DFT results

r2SCAN run on Fe2Ni3Ir5 [C2/m, no. 12] finished: bulk modulus = 273 GPa
r2SCAN run on Sr2PtCuP2 [P-6m2, no. 187] finished: bulk modulus = 83 GPa